At the hybrid DFT (HSE06) level, cubic ZnRu₂Mo [Fm3̄m] shows a volume per atom of 13.8 Å3/atom. At the hybrid DFT (HSE06) level, orthorhombic AlGd₃S₆ [Cmc2₁] shows a calculated smallest direct gap of 3.13 eV and a calculated band gap with SOC of 3.10 eV. According to r2SCAN+rVV10, tetragonal Ga₅AgTe₈ [P4̄2m] (remark: doubtful: it includes the strain energy of another functional's geometry) has an E_f of -0.35 eV per atom. At the DFT (r2SCAN) level, hexagonal Zr₂Ge [P6̄2m] shows an rms displacement of Zr along c at 298 K of 0.068 Å, a 298 K rms displacement ⟨u_⊥c²⟩^(1/2) of zirconium atoms of 0.066 Å, an rms displacement of Ge along c at 298 K of 0.075 Å and a 298 K rms displacement ⟨u_⊥c²⟩^(1/2) of germanium atoms of 0.072 Å.